## YTiAl4 in F-43m
r²SCAN results
ε2 at 0.5 eV excluding the intraband (Drude) term: 56
ε2 at 0.75 eV excluding the intraband (Drude) term: 37
ε2 at 1 eV excluding the intraband (Drude) term: 30
ε2 at 1.25 eV excluding the intraband (Drude) term: 32
ε2 at 1.5 eV excluding the intraband (Drude) term: 30
ε2 at 2 eV excluding the intraband (Drude) term: 30

## Ba2Cu3O4Cl2 in I4/mmm
r2SCAN+U results
magnetic moment: 0.09 μ_B/atom

## pyrite-type zinc diselenide, (110) facet, terminated by Se over Zn (out of Zn2Se2) and Se, from the bulk band edges
HSE results
surface ionisation energy: 5.68 eV

## Gd3Fe4CmO12 in Pm
r2SCAN+U results
formation energy per atom: -2.79 eV per atom

## LiRh2Si2 in P4/mbm
r²SCAN results
shear modulus of elasticity: 76.2 GPa
elastic modulus (E): 200 GPa
lateral contraction ratio ν: 0.31
density ρ: 6.68 g/cm³
bulk modulus (K): 179 GPa
universal anisotropy: 0.53

## rhombohedral boron monosulfide
r2SCAN+rVV10 results
vib. free energy (50 K): 93 meV/atom
vib. free energy (100 K): 93 meV/atom
vib. free energy (200 K): 89 meV/atom
vib. free energy (298 K): 79 meV/atom
vib. free energy (600 K): 19 meV/atom
vib. free energy (1000 K): -112 meV/atom

## D024 HfPd3
HSE06 + spin-orbit coupling results
undoped a-axis Seebeck coefficient at 300 K: 5 μV K⁻¹
undoped a-axis Seebeck coefficient at 600 K: 10 μV K⁻¹
undoped a-axis Seebeck coefficient at 900 K: 15 μV K⁻¹
intrinsic c-axis thermopower at 300 K: -4 μV K⁻¹
intrinsic c-axis thermopower at 600 K: -6 μV K⁻¹
intrinsic c-axis thermopower at 900 K: -7 μV K⁻¹

## GaAlNP in R3m
BLYP+D3(BJ) results
volume per atom: 15.9 Å^3/atom

## ScTi2N3 in Immm, dilute Y solute
r²SCAN results
yttrium heat of solution: -1.74 eV
enthalpy of solution of Y at saturation: 1.14 eV
lattice volume change per dissolved yttrium atom: 10.0 Å3

## CsFe2SnCl8 in C2/m
r2SCAN+U+rVV10 results
DOS at the Fermi level: 0.67 per eV per atom

## Sc2Zn5Pb in Amm2
r²SCAN results
volume per atom: 18.1 Å^3/atom

## Ca2AgPt3 in R-3m
PET-OMat-S (machine-learned potential) results
Hill-averaged shear modulus GH: 44.11 GPa
Hill-averaged Young's modulus: 116.3 GPa
elastic stiffness constant C11: 181.4 GPa
elastic stiffness constant C12: 77.86 GPa
elastic stiffness constant C13: 66.95 GPa
elastic stiffness constant C33: 178.1 GPa

## SnAuAgIn in P42/mmc
r²SCAN results
formation energy per atom: 0.04 eV per atom

## Rb7TeCl5 in Cmcm
r2SCAN+rVV10 results
Te-site Vzz: -12.7 ×10²¹ V/m²
EFG asymmetry (Te): 0.04

## Ba4Ag3Au in Pm
r²SCAN results
elastic constant C11: 35.6 GPa
elastic constant C12: 19.9 GPa
elastic constant C13: 16.8 GPa
elastic constant C22: 44.3 GPa
elastic constant C23: 21.8 GPa
elastic constant C33: 40.2 GPa

## TaVSiC3 in P3m1
HSE results
volume per atom: 11.8 Å^3/atom